hexagonal HfCo$_3$B$_2$ [P6/mmm, #191] by PBEsol+DMFT -> electronic specific heat coefficient C$_{el}$/T 6.774 mJ/(mol K²)
tetragonal MoIr [P4/mmm, #123] by PBEsol+DMFT -> electronic specific heat coefficient C$_{el}$/T 2.552 mJ/(mol K²)
orthorhombic ordered NbW$_{0.5}$Mo$_{0.5}$ [Cmm2, #35] by PBEsol+DMFT -> electronic specific heat coefficient C$_{el}$/T 3.198 mJ/(mol K²)
orthorhombic RuNi$_3$Cu$_4$ [Cmm2, #35], under +3.38% shear between [010] and [100] by PBEsol+DMFT -> electronic specific heat coefficient C$_{el}$/T 43.768 mJ/(mol K²)
monoclinic NiMn$_2$S$_4$ [C2/m, #12] by PBEsol+DMFT (remark: not the ground state) -> electronic specific heat coefficient C$_{el}$/T 52.507 mJ/(mol K²)
1T-VS$_2$ [P$\bar{3}$m1, #164] by PBEsol+DMFT -> electronic specific heat coefficient C$_{el}$/T 7.473 mJ/(mol K²)
monoclinic TaMn$_2$Fe$_2$Cd [C2, #5] by PBEsol+DMFT -> electronic specific heat coefficient C$_{el}$/T 64.08 mJ/(mol K²)
tetragonal Pt$_4$Ni$_4$Ga [I4/mmm, #139] by PBEsol+DMFT -> electronic specific heat coefficient C$_{el}$/T 53.757 mJ/(mol K²)
tetragonal CaIrFeGe$_2$ [I$\bar{4}$m2, #119] by PBEsol+DMFT -> electronic specific heat coefficient C$_{el}$/T 17.010 mJ/(mol K²)
tetragonal HfTiGe [I4/mmm, #139] by PBEsol+DMFT -> electronic specific heat coefficient C$_{el}$/T 8.316 mJ/(mol K²)
monoclinic Hf$_2$V$_2$C$_3$N [C2/m, #12] by PBEsol+DMFT -> electronic specific heat coefficient C$_{el}$/T 6.136 mJ/(mol K²)
MoAg2 [Cmcm] by PBEsol+DMFT -> electronic specific heat coefficient C$_{el}$/T 9.846 mJ/(mol K²)